Task: estimate the MACE-MPA-0 (machine-learned potential) result for Sn3Ge5 in Cm, No. 8.
Answer: unit cell volume 441.7 Å³ and number of formula units Z 2

Q: What does r2SCAN meta-GGA give for MnCu4TeSe3 in Cm, No. 8?
A: The cell volume (18 atoms) is 366.5 Å³.

Q: What does BEEF-vdW give for MoCuSe4 in P-1, No. 2?
A: The unit cell volume (12 atoms) is 261.0 Å³.

Q: What does vdW-DF3-opt1 give for PdTa in R-3m, No. 166?
A: The unit cell volume (hexagonal axes, Z = 3) is 97.04 Å³.

Q: What does r2SCAN meta-GGA give for Pd4LiP2 in Cmmm, No. 65?
A: The cell volume (14 atoms) is 213.4 Å³ and the volume per atom is 15.24 Å³.

Q: What does r2SCAN meta-GGA give for Ba2Sr5Ca in Pbam?
A: The conventional cell volume is 914.6 Å³ and the number of formula units Z is 2.

Q: What does PET-MAD-S 1.6 (machine-learned potential) give for ScAl2In3N6 in P31m?
A: The cell volume is 162.2 Å³ and the number of formula units Z is 1.

Task: estimate the PET-OMat-S (machine-learned potential) result for Sn2PdNi in P21/m, No. 11.
Answer: cell volume V 145.4 Å³ and number of formula units Z 2

Q: What does MACE-MPA-0 (machine-learned potential) give for barium monosilicide (BaSi) in Cmcm, No. 63?
A: The unit-cell volume is 252.9 Å³ and the number of atoms in the cell is 8.

Q: What does r2SCAN meta-GGA give for Cr4P3 in C2/m, No. 12?
A: The cell volume V is 387.0 Å³ and the number of atoms in the cell is 28.

Task: estimate the r2SCANh result for MnSn7O16 in Immm.
Answer: cell volume (48 atoms) 556.8 Å³

Task: estimate the r2SCAN meta-GGA result for Y4Sb3Se in R-3m, No. 166.
Answer: cell volume V (hexagonal axes) 681.8 Å³ and number of formula units Z 3

Task: estimate the r2SCAN meta-GGA result for Ni21V2B6 in Fm-3m, No. 225.
Answer: conventional cell volume (116 atoms) 1105 Å³ and volume per atom 9.530 Å³

Task: estimate the SevenNet-l3i5 (machine-learned potential) result for sphalerite zinc(II) selenide.
Answer: unit-cell volume (8 atoms) 189.1 Å³

Task: estimate the r2SCAN meta-GGA result for AgLuO2 in P63/mmc, No. 194.
Answer: volume of the conventional unit cell 125.6 Å³ and number of formula units Z 2

Task: estimate the DFT (PBEsol) result for In2RuLi in Fm-3m, No. 225.
Answer: unit-cell volume 265.5 Å³ and number of formula units Z 4

Q: What does DFT (PBEsol) give for antiperovskite Ca3PbO in Pm-3m?
A: The cell volume V is 110.9 Å³, the number of atoms in the cell is 5 and the volume per atom is 22.17 Å³.

Task: estimate the r2SCAN meta-GGA result for Ni3Co2 in I4/mmm, No. 139.
Answer: cell volume 105.9 Å³ and number of atoms in the cell 10

Q: What does r2SCAN+rVV10 give for Ca2Cd2Sb3 in C2/m?
A: The volume of the unit cell is 797.2 Å³, the number of formula units Z is 4 and the volume per atom is 28.47 Å³.

Task: estimate the r2SCAN meta-GGA result for MgNiIr5CdB2 in P2/m.
Answer: volume of the unit cell (60 atoms) 780.6 Å³

Q: What does HSE06 hybrid DFT give for Bi2InSr in P4/mmm, No. 123?
A: The conventional cell volume is 124.6 Å³ and the number of formula units Z is 1.

Q: What does r2SCAN+rVV10 give for chalcopyrite ZnGeSb2?
A: The cell volume V is 448.8 Å³, the number of atoms in the cell is 16 and the volume per atom is 28.05 Å³.

Task: estimate the r2SCAN meta-GGA result for AuBa4KS4 in I4/mmm, No. 139.
Answer: unit cell volume (20 atoms) 670.6 Å³

Q: What does HSE06 hybrid DFT give for B3Se2S in C2/m, No. 12?
A: The unit cell volume (Z = 4) is 425.8 Å³ and the volume per atom is 17.74 Å³.